Calculated properties

r2SCAN+DMFT at 600 K with a fixed double counting, paramagnetic predicts that Nb5S2 [No. 139] has a charge gap of the paramagnetic DMFT solution of 0.0 eV, a DMFT quasiparticle mass enhancement m*/mb of 1.09, a DMFT Sommerfeld coefficient per mole of formula units of 14.0 mJ/(mol K²), a max. local √⟨m_z²⟩ (DMFT) of 1.71 μB and a largest long-lived local moment along one axis in paramagnetic DMFT of 0.09 μB.
PBEsol+DMFT at 600 K with a fixed double counting, paramagnetic predicts that NiGeP [No. 14] has a charge gap of the paramagnetic DMFT solution of 0.0 eV, a DMFT quasiparticle mass enhancement m*/mb of 1.09, a DMFT Sommerfeld coefficient per mole of formula units of 1.0 mJ/(mol K²), a DMFT instantaneous local magnetic moment of 1.016 μB and a local magnetic moment at long times in dynamical mean-field theory of 0.02 μB.
r2SCAN+DMFT at 600 K with a fixed double counting, paramagnetic predicts that Co3Ni4Pt [No. 123] (double counting: fixed, bands: r2scan, kelvin: 600) has a charge gap of the paramagnetic DMFT solution of 0.0 eV, a largest long-lived local moment along one axis in paramagnetic DMFT of 0.95 μB and a max. local √⟨m_z²⟩ (DMFT) of 1.64 μB.